Computed values

| crystal | symmetry | theory | result |
|---|---|---|---|
| PrMgRh | Pnma | r²SCAN | unscreened plasma energy of free electrons 3.54 eV; least unscreened plasma energy over polarisations 2.97 eV; lowest plasmon 12.01 eV; sunlight absorbed by an opaque piece 40 %; daylight through a 10 nm film 20 %; width of hyperbolic range 0.00 eV |
| hexagonal AlBe3Ta2 | P63/mmc | r²SCAN | unscreened plasma energy of free electrons 3.26 eV; least unscreened plasma energy over polarisations 2.56 eV; lowest plasmon 20.52 eV; sunlight absorbed by an opaque piece 44 %; daylight through a 10 nm film 22 %; width of hyperbolic range 0.00 eV |
| hexagonal In4Ir2Y3 | P-6 | r²SCAN | unscreened plasma energy of free electrons 3.35 eV; least unscreened plasma energy over polarisations 2.46 eV; lowest plasmon 13.26 eV; sunlight absorbed by an opaque piece 47 %; daylight through a 10 nm film 22 %; width of hyperbolic range 0.00 eV |
| NaBa2O | Cmme | r²SCAN+rVV10 | unscreened plasma energy of free electrons 2.41 eV; least unscreened plasma energy over polarisations 2.11 eV; lowest plasmon 3.09 eV; width of clear window above plasmon 0.76 eV; plasmonic quality −ε1/ε2 at 633 nm 1.4; sunlight absorbed by an opaque piece 46 % |
| hexagonal Pt5Fe | P-62m | r²SCAN | unscreened plasma energy of free electrons 5.05 eV; least unscreened plasma energy over polarisations 4.94 eV; plasmonic quality −ε1/ε2 at 633 nm 0.58; sunlight absorbed by an opaque piece 29 %; daylight through a 10 nm film 18 %; width of hyperbolic range 0.00 eV |
| hexagonal CdHgSr | P-6m2 | r²SCAN | unscreened plasma energy of free electrons 4.84 eV; plasmonic quality −ε1/ε2 at 633 nm 1.1; sunlight absorbed by an opaque piece 33 %; daylight through a 10 nm film 46 %; width of hyperbolic range 0.00 eV |
| rhombohedral MgY3Ca3S8 | R-3m | r²SCAN | unscreened plasma energy of free electrons 2.59 eV; least unscreened plasma energy over polarisations 2.52 eV; lowest plasmon 1.12 eV; width of clear window above plasmon 2.32 eV; sunlight absorbed by an opaque piece 77 %; daylight through a 10 nm film 94 % |
| CaLa4Y3S8 | R-3m | r²SCAN | unscreened plasma energy of free electrons 4.55 eV; plasmonic quality −ε1/ε2 at 633 nm 1.4; sunlight absorbed by an opaque piece 36 %; daylight through a 10 nm film 74 %; width of hyperbolic range 0.00 eV |